DFT results

SevenNet-0 (machine-learned potential) run on Ag2CdSiSSe3 (space group No. 8), +2% biaxial strain parallel to (001), zero out-of-plane strain finished: minimum optical phonon frequency ω_min at the Γ point (imaginary modes negative) = 33.84 cm^-1